Computed values

monoclinic Cs$_{2}$NaAsS$_{4}$ in C2/m, no. 12 by r2SCAN+rVV10 shifted to the HSE06 gap -> index of refraction at 589 nm for light polarized 54° from the c-axis 2.01, refractive index at 589 nm for light polarized at 33° to a 2.04, index of refraction along b at a wavelength of 589 nm 2.06
trigonal Li$_{6}$Gd$_{2}$UN$_{6}$ in P$\bar{3}$1m, no. 162 by r2SCAN shifted to the HSE06 gap -> static index of refraction (electronic only) 2.48, ε$_{∞}$ 6.15, refractive index at a wavelength of 589 nm 2.65, double refraction at long wavelengths 0.234, birefringence at 589 nm 0.291, lowest photon energy with direct absorption coefficient α$_{dir}$ ≥ 1 μm⁻¹ 2.64 eV
Ca4Au2Ge in R-3m by r2SCAN -> mean atoms-in-molecules (AIM) basin volume for Ca 15.6 Å^3, mean atoms-in-molecules (AIM) basin volume for Au 44.7 Å^3, mean atoms-in-molecules (AIM) basin volume for Ge 34.4 Å^3
rhombohedral BaSr$_{2}$CaIn$_{4}$ in R$\bar{3}$m, no. 166 by r2SCAN -> Re(ε) at 633 nm -9.6, ε$_{2}$ at 633 nm 13
monoclinic GaAlS$_{3}$ in Cc, no. 9, +1.5% uniaxial deformation along [001], cell otherwise fixed by r2SCAN (remark: without LO-TO splitting) -> highest optical phonon frequency at Γ 500 cm⁻¹
BaV2(P2O7)2 in P-1 by r2SCAN+U -> elastic stiffness C44 38.4 GPa, elastic stiffness C55 35.3 GPa, elastic stiffness C66 42.5 GPa, elastic stiffness C14 1.8 GPa, elastic stiffness C15 9.4 GPa, elastic stiffness C16 7.9 GPa
orthorhombic Ba(OH)$_{2}$·3H$_{2}$O in Pnma, no. 62 by r2SCAN -> magnetization M 0.00 Bohr magnetons per atom
orthorhombic LaRhGa$_{2}$ in Cmmm, no. 65 by r2SCAN (remark: metallic, and in good metals electrons carry most of the heat) -> B/G 2.78, longitudinal wave velocity 4.33 km/s, speed of sound (transverse waves) 2.13 km/s, average acoustic velocity 2.39 km/s, T$_{Debye}$ 259 K, κ$_{L}$,min 0.63 W/m-K
Ga4AsP3 in P-43m, (100) surface by r2SCAN -> surface energy 1.15 J m-2
monoclinic Cd$_{3}$BeS$_{2}$Te$_{2}$ in Pm, no. 6, biaxial ε$_{∥}$ = -0.75%, (001) plane by PBEsol -> harmonic mean of the directional hole effective masses 0.225 m_e, E$_{strain}$ 1.026 meV/atom, average of the two in-plane principal stresses (tension taken as positive) -0.706 GPa
rhombohedral BaPd$_{2}$Ag in R$\bar{3}$m, no. 166 by r2SCAN -> calculated energy band gap 0.00 eV
monoclinic K$_{2}$Hg$_{3}$Ge$_{2}$Te$_{8}$ in C2, no. 5 by r2SCAN+rVV10 -> principal EFG component V$_{zz}$ at the K site 0.42 ×10²¹ V/m², potassium electric field gradient (EFG) asymmetry parameter 0.80, K quadrupolar coupling constant C$_{Q}$ (absolute value) 0.618 MHz, maximum potassium nuclear quadrupole resonance (NQR) frequency 0.340 MHz, principal EFG component V$_{zz}$ at the Ge site 2.39 ×10²¹ V/m², germanium electric field gradient (EFG) asymmetry parameter 0.45
orthorhombic Sr$_{2}$LaGa$_{4}$ in Immm, no. 71 by r2SCAN -> unscreened Drude plasma frequency ħω_p 2.39 eV, minimum Drude plasma frequency over polarization directions 1.24 eV, opaque-surface solar absorptance α$_{sol}$ 52 %, T$_{vis}$ of a 10 nm film 29 %, interband ε$_{2}$ averaged over 800–2500 nm 20
Mg2Ag3Sn in P2/m by r2SCAN -> N(E$_{F}$) with SOC 0.22 per eV per atom
tetragonal strontium titanate, Li dopant on a Sr site (Li$_{Sr}$) by r2SCAN with HSE06 band edges (remark: By its imaginary polar vibration the perfect crystal would distort at 0 K, and these numbers are for the undistorted form) -> (+1/-1) transition level above the valence band 0.52 eV, (+1/-1) transition level below the conduction band 2.87 eV
tetragonal HfIr$_{3}$Al$_{2}$ in P4/mmm, no. 123 by r2SCAN -> plasma frequency ω$_{p}$ 5.76 eV, Fermi velocity v$_{F}$ (rms) 9.19 ×10⁵ m/s, product of resistivity and mean free path 14.3 ×10⁻¹⁶ Ω m², minimum plasma frequency 5.58 eV, maximum plasma frequency 6.10 eV, figure of merit ρλ along the optimal transport axis 13.8 ×10⁻¹⁶ Ω m²
orthorhombic germanium difluoride (GeF$_{2}$) in P2$_{1}$2$_{1}$2$_{1}$, no. 19 by r2SCAN+rVV10 -> percent change in lattice parameter a per 1% change in volume 0.64, axial strain ε$_{b}$ (%) at a volume strain of 1% 0.04, Δc/c (%) per 1% ΔV/V 0.32
trigonal La$_{2}$Au$_{6}$Sn in P$\bar{3}$m1, no. 164 by r2SCAN -> 5s orbital population per Sn atom (occupied states) 1.5, band center ε_5s − E$_{F}$ of occupied Sn states -7.73 eV, 5p orbital population per Sn atom (occupied states) 3.0, band center ε_5p − E$_{F}$ of occupied Sn states -3.37 eV
trigonal TlSb$_{3}$F$_{18}$ in P$\bar{3}$, no. 147 by HSE06 -> calculated energy band gap 4.92 eV
Ti3Ni2Ga in P4/mmm by HSE06 (remark: without LO-TO splitting) -> highest optical phonon frequency at Γ 278 cm⁻¹
tetragonal LiAg$_{6}$Cd in P4/mmm, no. 123 by r2SCAN -> shear elastic modulus 23 GPa, Young's modulus of elasticity 62 GPa
orthorhombic RbH$_{2}$I in Pmmn, no. 59 by r2SCAN (remark: doubtful: it includes the strain energy of another functional's geometry) -> heat of formation -0.89 eV per atom
rhombohedral NiS (02$\bar{2}$1)/K2NiF4-type Ba$_{2}$ZrS$_{4}$ (001) stack by r2SCAN+rVV10 (remark: this method failed a lab check: work of separation) -> work of separation W$_{sep}$ 0.814 J m-2
monoclinic Li$_{2}$CrO$_{3}$ in C2/m, no. 12 by r2SCAN -> calculated energy band gap 0.32 eV